First-principles data

[r2SCAN] GaAgCs2C6 [Amm2, no. 38]: volume of the unit cell (Z = 2) = 455.4 Å³, volume per atom = 22.77 Å³
[PBEsol] AuPtBa2As2 [P-6m2, no. 187]: volume of the unit cell (6 atoms) = 157.1 Å³
[TM] Pd2Ni2PtZr [Imm2, no. 44]: volume of the unit cell = 171.5 Å³, number of atoms in the cell = 12, volume per atom = 14.29 Å³
[PET-OMAD-S (machine-learned potential)] Sc2LiNaS4 [P3m1, no. 156]: volume of the unit cell = 299.4 Å³, number of formula units Z = 2, volume per atom = 18.71 Å³
[rev-vdW-DF2] silver tetrachlorogallate [P-1, no. 2]: volume of the unit cell (Z = 2) = 319.9 Å³
[r2SCAN] Ru2HfN3 [P-3m1, no. 164]: volume of the unit cell (Z = 1) = 61.33 Å³
[LDA] In2Sc3N5 [Immm, no. 71]: volume of the unit cell = 229.7 Å³, number of formula units Z = 2
[vdW-DF] Ta4WC2N3 [P3m1]: volume of the unit cell = 112.8 Å³, number of atoms in the cell = 10
[r2SCAN+rVV10] FeCa2C [Immm, no. 71]: volume of the unit cell (8 atoms) = 193.3 Å³
[r2SCAN] Ir2O3 [R-3c]: volume of the unit cell (hexagonal axes, Z = 6) = 330.0 Å³, volume per atom = 11.00 Å³
[HISS] Pd8B3C [P422]: volume of the unit cell = 139.0 Å³, number of atoms in the cell = 12
[r2SCAN] AuNa3Se2 [R-3c, no. 167]: volume of the unit cell (hexagonal axes, Z = 6) = 928.8 Å³
[PET-OMat-S (machine-learned potential)] MoHfO4 [Cmmm, no. 65]: volume of the unit cell = 148.5 Å³, number of atoms in the cell = 12
[r2SCAN] Co4HfSi2 [P42/mnm, no. 136]: volume of the unit cell = 174.2 Å³, number of atoms in the cell = 14, volume per atom = 12.44 Å³
[HSE06] Ba5Bi2O2 [P4/mmm]: volume of the unit cell = 308.8 Å³, number of atoms in the cell = 9, volume per atom = 34.31 Å³
[rSCAN] Al4P2AsSb [P-42m, no. 111]: volume of the unit cell = 184.8 Å³, number of formula units Z = 1
[LDA] calcite LuBO3 [R-3c]: volume of the unit cell (hexagonal axes) = 326.4 Å³, number of formula units Z = 6, volume per atom = 10.88 Å³
[WC] Cs2HgF4 [I4/mmm]: volume of the unit cell = 310.9 Å³, number of atoms in the cell = 14
[r2SCAN+rVV10] Pb2RbCs3Ge2 [C2, no. 5]: volume of the unit cell (32 atoms) = 1374 Å³, volume per atom = 42.95 Å³
[r2SCAN] W5C4 [R-3m]: volume of the unit cell (hexagonal axes, Z = 6) = 601.0 Å³
[r2SCAN+rVV10] RhPt3O5 [P42/m, no. 84]: volume of the unit cell (Z = 2) = 221.8 Å³
[PBEsol] V2NSb [P63/mmc, no. 194]: volume of the unit cell (Z = 2) = 104.3 Å³, volume per atom = 13.03 Å³
[r2SCAN] CsKCd2SPo2 [Cm]: volume of the unit cell (14 atoms) = 525.5 Å³
[PET-MAD-S 1.6 (machine-learned potential)] carborundum [Ama2, no. 40]: volume of the unit cell = 178.5 Å³, number of formula units Z = 8, volume per atom = 11.15 Å³
[r2SCAN] NiEuC2 [Amm2, no. 38]: volume of the unit cell = 105.9 Å³, number of formula units Z = 2
[PET-OMAD-S (machine-learned potential)] H-phase Ti2CS: volume of the unit cell (8 atoms) = 96.68 Å³, volume per atom = 12.08 Å³
[r2SCAN] GaIn3Pt2 [Pn-3m, no. 224]: volume of the unit cell = 251.0 Å³, number of formula units Z = 2
[MACE-MPA-0 (machine-learned potential)] PaSO [F-43m, no. 216]: volume of the unit cell (12 atoms) = 221.1 Å³, volume per atom = 18.43 Å³
[PBEsol] Ti6VC2N5 [R3m]: volume of the unit cell (hexagonal axes, Z = 3) = 392.6 Å³, volume per atom = 9.348 Å³
[PBEsol] SbRuO3 [R3c, no. 161]: volume of the unit cell (hexagonal axes) = 338.6 Å³, number of atoms in the cell = 30
[SevenNet-l3i5 (machine-learned potential)] V2TiHfO8 [Cm, no. 8]: volume of the unit cell = 295.5 Å³, number of atoms in the cell = 24
[PBEsol] dhcp copper: volume of the unit cell (4 atoms) = 45.11 Å³, volume per atom = 11.28 Å³